Computed values

SrBr2·H2O in Pnma, free holes
functional: r2SCAN + spin-orbit coupling
300 K Seebeck coefficient when doped to 1e+18 carriers per cubic centimeter: 550 μV/K
300 K Seebeck coefficient when doped to 1e+19 carriers per cubic centimeter: 353 μV/K
300 K Seebeck coefficient when doped to 1e+20 carriers per cubic centimeter: 172 μV/K
300 K Seebeck coefficient when doped to 1e+21 carriers per cubic centimeter: 57 μV/K

wurtzite ZnO, Mg_Zn-Na_Zn
functional: HSE06 hybrid DFT
net spin moment at charge -1: 0 Bohr magnetons

RbLuS2(0001) (R-3m)/strontium titanate (100) (Pm-3m) junction
functional: r2SCAN+rVV10
ideal work of separation: 0.501 J m-2
minimum interfacial distance: 2.90 Å
interfacial dipole energy: -2.74 eV

Cs2TiBr4Cl2 in I4/mmm, on the lattice of Rb2TiBr4Cl2
functional: r2SCAN meta-GGA
lowest optical phonon frequency at Γ (imaginary shown as negative): 35.66 cm⁻¹
mean high-frequency relative permittivity: 3.655
orientationally averaged refractive index in the long-wavelength limit: 1.912

HfZrO4 in Pc, Si on Hf's site next to a vacancy of Hf, an ordered alloy
functional: HSE06 hybrid DFT
remark: Si_Hf–v_Hf(-4) may not be converged
net spin moment at charge -4: 0 Bohr magnetons

Pnma Sr2Sn(001) on F-43m GaP(100)
functional: r2SCAN+rVV10
ideal work of separation: 1.24 J m-2
minimum interfacial distance: 2.57 Å
interfacial dipole energy: -1.62 eV

Ga2S3 in Imm2, point defect Ga_i, defect formation energy minimized over growth conditions
functional: r2SCAN with HSE06 band edges
defect formation energy of the -3 charge state for E_F at the valence band edge: 9.85 eV

LiCuAg3Zn4 in Imm2
functional: r2SCAN meta-GGA
unit cell dimension a: 3.957 Å
cell length b: 8.125 Å
c-axis lattice parameter: 8.217 Å
ρ: 8.242 g/cm³
mean nearest-neighbour distance: 2.619 Å
shortest Li nearest-neighbour distance: 2.593 Å

U2Ta6O19 in Cmcm
functional: r2SCAN+U shifted to the HSE06 gap
refractive index in the long-wavelength limit: 2.19
high-frequency dielectric constant ε_∞: 4.78
index of refraction n for 589 nm light: 2.27
Δn(λ → ∞): 0.103
optical birefringence at 589 nm: 0.138
direct-transition absorption onset at α = 1 × 10⁴ cm⁻¹: 2.48 eV

rhombohedral YOF, interstitial Co diffusion, q = +1, unpaired electrons: 2
functional: HSE06 hybrid DFT
remark: In r2SCAN the search met a form with two or more host atoms on other elements' sites, 1.6 eV under the path's top
energy barrier for migration within the (0 0 1) plane: 2.14 eV

Sr4Mg3Ir2 in C2/m
functional: r2SCAN meta-GGA
per-atom electron population of the occupied Ir(5d) states: 8.9
occupied Ir 5d band center relative to the Fermi level: -1.82 eV

Cs2NiBrCl6 in I4/mmm
functional: r2SCAN+U+rVV10
per-atom electron population of the occupied Cl(3p) states: 5.5
DOS-weighted average of E − E_VBM over occupied Cl 3p states: -1.89 eV